* Pmmn Ag3Sn(100) on R-3c InF3(01-12): r²SCAN+rVV10 with HSE06 band edges (remark: this method failed a lab check: a barrier's change between two metals on one substrate) Φ<sub>Bn</sub> 0.994 eV, Φ<sub>Bp</sub> 5.44 eV
* MnSi/Ga<sub>2</sub>AsP(110) contact: r²SCAN with HSE06 band edges (remark: this method failed a lab check: a barrier's change between two contacts on one III–V crystal; this method failed a lab check: a barrier's change between two nitrides or other such compounds on Si or Ge) Φ<sub>Bn</sub> 1.01 eV, Φ<sub>Bp</sub> 0.80 eV
* P6/mmm TaB2(0001) on R-3m CdCl2(0001), fit 2: r²SCAN+rVV10 with HSE06 band edges (remark: this method failed a lab check: a barrier's change between two metals on one substrate) Φ<sub>Bn</sub> 2.55 eV, Φ<sub>Bp</sub> 2.32 eV
* NbB<sub>2</sub>/CdSe(000-1) contact: r²SCAN with HSE06 band edges (remark: this method failed a lab check: a barrier's change between two contacts on one III–V crystal; this method failed a lab check: a barrier's change between two nitrides or other such compounds on Si or Ge) Φ<sub>Bn</sub> 0.12 eV, Φ<sub>Bp</sub> 1.29 eV